formula  symmetry  theory  remark  result
CaBAsO5  #152  SevenNet-l3i5 (machine-learned potential)  -  unit cell volume (24 atoms) 288.1 Å³
LaNdCuO4  #107  DFT-PBEsol  -  unit cell volume 186.3 Å³; number of formula units Z 2
La6TaO12  #148  DFT-r2SCAN  -  unit cell volume (hexagonal axes, 57 atoms) 916.6 Å³; volume per atom 16.08 Å³
Y3PdAg2  P4/mmm  DFT-HSE06  -  unit cell volume (Z = 1) 139.8 Å³
Ti3Mg  #221  DFT-r2SCAN  -  unit cell volume (Z = 1) 71.81 Å³
ZrNbCN  #11  DFT-HSE06  -  unit cell volume (Z = 2) 92.41 Å³
CsCr3S3  #176  DFT-r2SCAN  -  unit cell volume (14 atoms) 330.8 Å³
Ba3CaO4  #221  DFT (LDA)  -  unit cell volume 149.4 Å³; number of formula units Z 1; volume per atom 18.68 Å³
FeIr4Al5  #123  DFT-r2SCAN  -  unit cell volume (Z = 1) 130.0 Å³
PbSi5C2  #38  GFN1-xTB (tight binding)  -  unit cell volume (16 atoms) 273.9 Å³; volume per atom 17.12 Å³
InBi2Se4  #166  rVV10  -  unit cell volume (hexagonal axes) 607.2 Å³; number of atoms in the cell 21
K2AlSi  #129  DFT-r2SCAN  -  unit cell volume 317.9 Å³; number of formula units Z 2
MgScTa  #107  MS2  -  unit cell volume 123.7 Å³; number of formula units Z 2
Ti4CuAl  #123  DFT-r2SCAN  -  unit cell volume (Z = 1) 95.70 Å³
InGaAlSb3  #156  DFT-PBEsol  -  unit cell volume 184.9 Å³; number of formula units Z 1; volume per atom 30.81 Å³
Ru5Ir3  Pmm2  DFT-r2SCAN  -  unit cell volume (8 atoms) 110.1 Å³
Rb2NbO3F  #107  DFT-PBEsol  -  unit cell volume (Z = 2) 229.2 Å³
SrScPt2Zn  #119  DFT-r2SCAN  -  unit cell volume (10 atoms) 211.9 Å³
Ca12RuV7O32  #1  PBE0  -  unit cell volume 684.3 Å³; number of atoms in the cell 52
LiCo2AlO4  Pc  r2SCAN+U  -  unit cell volume (Z = 2) 175.4 Å³
SiSe2  #186  optB88-vdW  -  unit cell volume (Z = 2) 133.4 Å³
Pd3Si  #62  vdW-DF2  -  unit cell volume 261.6 Å³; number of atoms in the cell 16
IrNiSi2  #99  DFT-PBE  -  unit cell volume (Z = 1) 51.65 Å³; volume per atom 12.91 Å³
MnGe4S2Se3  #160  DFT-PBEsol  not the ground state  unit cell volume (hexagonal axes) 602.5 Å³; number of atoms in the cell 30